Computed values

MoW₂N₃ (P6̄m2); DFT (LDA); cell volume V (Z = 1) 59.25 Å³
Cd₂Hg₂MgTe₅ (R3m); PET-OMAD-S (machine-learned potential); cell volume V (hexagonal axes) 2053 Å³; number of formula units Z 6
V₂Ti₃O₉ (C2/c); r2SCAN+U; cell volume V 581.3 Å³; number of formula units Z 4
potassium aluminate (I4̄2d); DFT (r2SCAN); cell volume V (Z = 4) 229.8 Å³
AlPd₂La₂ (Fdd2); DFT (PBEsol); cell volume V (40 atoms) 899.7 Å³
Al₃CaSr₂ (R3̄m); DFT (r2SCAN); cell volume V (hexagonal axes) 510.8 Å³; number of formula units Z 3
La₈N₅ (C2/m); DFT (r2SCAN); cell volume V (Z = 2) 599.0 Å³
LiAsZr₂O₆ (P4/mmm); DFT (PBE); cell volume V 138.1 Å³; number of formula units Z 1
BaLaPt2Sb2 (P-3m1); r2SCAN+rVV10; cell volume V 164.2 Å³; number of formula units Z 1
InMg₃N₃ (P6₃/mmc); PET-OMat-S (machine-learned potential); cell volume V (Z = 2) 209.8 Å³
Ga₄As₃Bi (P4̄3m); DFT (PBEsol); cell volume V (8 atoms) 198.0 Å³
ordered Cd₀.₂₅Hg₀.₇₅Ge₀.₅Si₀.₅P₂ (C2); DFT (r2SCAN); cell volume V (32 atoms) 708.0 Å³
half-Heusler lithium zinc phosphide; DFT (PBEsol); cell volume V 182.7 Å³; number of atoms in the cell 12
VCuO₃ (Cmcm); DFT (LDA); cell volume V 266.1 Å³; number of atoms in the cell 20
AlHf₆N (R3̄); DFT (r2SCAN); cell volume V (hexagonal axes) 458.2 Å³; number of atoms in the cell 24; volume per atom 19.09 Å³
cubic CsPbF3 (Pm-3m); DFT (PBEsol); cell volume V 111.8 Å³; number of formula units Z 1